Simulation summary

Li2AgIn in F-43m, #216 by r²SCAN → unit cell volume 280.0 Å³, number of formula units Z 4